At the DFT-r2SCAN level, HPtTh (P21/m, no. 11) shows a real permittivity ε′ at 633 nm of 5.0 and an imaginary permittivity ε″ at 633 nm of 15.
According to r²SCAN and r²SCAN+rVV10, selenium monosulfide (SeS) (C2, no. 5) (remark: signs depend on the cell's orientation) has an electro-optic tensor element r63 of -3.35 pm/V, an electro-optic tensor element r22 of -2.49 pm/V, an electro-optic tensor element r52 of -2.14 pm/V, an electro-optic tensor element r41 of -2.00 pm/V, an electro-optic tensor element r12 of 1.37 pm/V and an electro-optic tensor element r43 of -1.10 pm/V.
According to DFT-r2SCAN, MgY6Zn5 (Immm, no. 71) (remark: metallic, and in good metals electrons carry most of the heat) has a B/G of 1.74, a longitudinal sound velocity vL of 4.53 km s⁻¹, a vt of 2.58 km s⁻¹, a mean sound velocity vm of 2.87 km s⁻¹, a Debye temperature θD of 299 K and a minimum phonon thermal conductivity of 0.66 W/m·K.
According to r²SCAN shifted to the HSE06 gap, Fr2ZnFe(CN)6 (Fm-3m) has a direct absorption edge (α = 10 μm⁻¹) of 6.24 eV, an absorption coefficient at 589 nm from direct transitions of 0.00 per μm and an ideal solar cell efficiency η (thickness L = 0.5 μm, direct absorption) of 0.0 %.
According to DFT-r2SCAN, dimanganese arsenide (Mn2As) (P4/nmm, no. 129) has a phonon free energy at 50 K of 29 meV per atom, a phonon free energy at 100 K of 25 meV per atom, a phonon free energy at 200 K of 6 meV per atom, a phonon free energy at 298 K of -24 meV per atom, a phonon free energy at 600 K of -160 meV per atom and a phonon free energy at 1000 K of -400 meV per atom.
According to DFT-HSE06, Br5ClGeRb2 (I4mm, no. 107) has an effective mass of electrons of 0.44 m_0.
According to r²SCAN+rVV10, KAg2SbS4 (I-42m) has a DOS effective mass md* of the conduction band of 0.26 m_0, a conduction band effective density of states Nc at room temperature of 3.4e+18 cm^-3, an energy separation to the next conduction band of 2.02 eV, an effective mass of holes of 0.59 m_0, a hole density-of-states effective mass of 0.59 m_0 and an effective density of states in the valence band at room temperature of 1.1e+19 cm^-3.
According to DFT-r2SCAN, Ag4Al5Ca2 (Fmmm, no. 69) has a shear modulus of 36.9 GPa, an E of 94.2 GPa, a Poisson's ratio σ of 0.28, a ρ of 4.82 g/cm³, a bulk modulus (K) of 69.3 GPa and a universal anisotropy index A^U of 0.74.